[DFT-r2SCAN] PbSbF7 (space group P21): bulk modulus = 15 GPa
[DFT-HSE06] La3As2O (space group Immm): bulk modulus = 80 GPa
[DFT-r2SCAN] Ca6CrN5 (space group P6_3/mcm, No. 193): bulk modulus = 82 GPa
[DFT-r2SCAN] HoNiB4 (space group I4/mmm): bulk modulus = 200 GPa